{"compound": "Na4HgO3", "space_group": "C2/m", "method": "r2SCAN", "crystal density [g/cc]": 4.27, "decomposition energy ΔEd (compound minus competing phases) [meV per atom]": 173, "electronic DOS g(EF) [per eV per atom]": 0.11}
{"compound": "CaMn2O4", "space_group": "Cmcm", "method": "r2SCAN+rVV10", "crystal density [g/cc]": 4.86, "decomposition energy ΔEd (compound minus competing phases) [meV per atom]": 48, "cohesive energy (E_coh) [eV/atom]": 5.44, "measured": "CaMn2O4 (marokite, Pbcm): density 4.63 g/cm³ (single crystal, X-ray density)"}
{"compound": "NaLi2AlH6", "space_group": "C2/c", "method": "r2SCAN", "crystal density [g/cc]": 1.28, "decomposition energy ΔEd (compound minus competing phases) [meV per atom]": 16, "cohesive energy (E_coh) [eV/atom]": 2.49}
{"compound": "Li3NbO4", "space_group": "Pmn21", "method": "r2SCAN", "crystal density [g/cc]": 3.31, "cohesive energy (E_coh) [eV/atom]": 5.42}
{"compound": "TaTe", "space_group": "P4/nmm", "method": "r2SCAN+rVV10", "crystal density [g/cc]": 10.78, "decomposition energy ΔEd (compound minus competing phases) [meV per atom]": 220, "cohesive energy (E_coh) [eV/atom]": 5.56, "electronic DOS g(EF) [per eV per atom]": 0.68}
{"compound": "Rb3Ru2F9", "space_group": "R3m", "method": "r2SCAN+rVV10", "crystal density [g/cc]": 4.74, "decomposition energy ΔEd (compound minus competing phases) [meV per atom]": 82, "cohesive energy (E_coh) [eV/atom]": 4.17}
{"compound": "YBi2O4I", "space_group": "P4/mmm", "method": "r2SCAN", "crystal density [g/cc]": 7.83, "cohesive energy (E_coh) [eV/atom]": 4.76}
{"compound": "PdS", "space_group": "P42/mmc", "method": "PBEsol", "crystal density [g/cc]": 6.256, "average nearest-neighbor distance [Å]": 2.310, "a-axis lattice constant [Å]": 3.475, "c-axis lattice parameter [Å]": 6.089, "mean bond length between the Pd site and its 4 nearest neighbours [Å]": 2.310, "measured": "PdS (tetragonal, P42/m): density 6.7 g/cm³ (298 K)"}